DFT results

Pt3Te (space group I4/mmm) | r2SCAN+D4 | unit cell volume (16 atoms) 309.1 Å³
monoclinic NbNiGe₂Si₂ (space group C2, #5) | GGA-PBE | unit cell volume (12 atoms) 182.6 Å³
orthorhombic intermetallic MoCoNi₆ (space group Amm2, #38) | r²SCAN | unit cell volume 177.1 Å³ | number of atoms in the cell 16 | volume per atom 11.07 Å³
Ni3HgAl2 (space group P4/mmm) | GGA-PBEsol | unit cell volume (6 atoms) 76.98 Å³
LuAlWO6 (space group P312) | PET-OMAD-S+D3(BJ) (machine-learned potential) | unit cell volume (9 atoms) 101.5 Å³
rhombohedral Pt₄P₃N₅ (space group R3, #146) | GGA-PBEsol | unit cell volume (hexagonal axes, Z = 3) 414.8 Å³
ZrSiO4 (space group P63mc) | MACE-MPA-0 (machine-learned potential) | unit cell volume (12 atoms) 290.0 Å³
monoclinic ordered Sb₂Se₁.₅Te₁.₅ (space group P2/m, #10) | rev-vdW-DF2 | unit cell volume (10 atoms) 300.2 Å³ | volume per atom 30.02 Å³
CsAgO2 (space group C2/c) | MS2 | unit cell volume 392.8 Å³ | number of atoms in the cell 16 | volume per atom 24.55 Å³
Cu2O (space group Pn-3m) | PET-OMAD-S (machine-learned potential) | unit cell volume 75.41 Å³ | number of formula units Z 2
tetragonal intermetallic Ir₂CoNi (space group I-4m2, #119) | r2SCAN+rVV10 | unit cell volume (8 atoms) 97.36 Å³
monoclinic Tl₂HfO₃ (thallium hafnium oxide) (space group P2₁/m, #11) | r2SCAN+rVV10 | unit cell volume (Z = 2) 211.3 Å³
orthorhombic intermetallic LiCa₂Rh₂ (space group Immm, #71) | r²SCAN | unit cell volume 205.4 Å³ | number of formula units Z 2
tetragonal intermetallic NiCu₂Pt (space group P4/mmm, #123) | optB86b-vdW | unit cell volume (4 atoms) 49.59 Å³
orthorhombic CuSnO₂ (copper tin oxide) (space group Imma, #74) | GGA-PBEsol | unit cell volume (Z = 4) 267.1 Å³
FeNiAs (space group P-62m) | LDA | unit cell volume (9 atoms) 104.5 Å³
SrHfPb2O6 (space group F-43m) | r2SCAN+rVV10 | unit cell volume (40 atoms) 576.3 Å³ | volume per atom 14.41 Å³
Pt5InGe (space group P4/mmm) | LDA | unit cell volume (Z = 1) 111.1 Å³
hexagonal lithium niobite (space group P-6m2, #187) | r²SCAN | unit cell volume (Z = 2) 76.96 Å³
YAgO2 (space group P63/mmc) | r2SCAN-L | unit cell volume (8 atoms) 132.3 Å³
trigonal rubidium hexafluorozirconate (space group P-3m1, #164) | r2SCAN+rVV10 | unit cell volume 149.6 Å³ | number of formula units Z 1 | volume per atom 16.62 Å³
BaSrHfTiO6 (space group Pmmm) | PBEsol+U | unit cell volume 131.5 Å³ | number of formula units Z 1
Nb2Ru (space group Fmmm) | MACE-MPA-0 (machine-learned potential) | unit cell volume 199.3 Å³ | number of formula units Z 4
monoclinic Li₂B₂STe₂Se (space group C2, #5) | GGA-PBEsol | unit cell volume 303.0 Å³ | number of formula units Z 2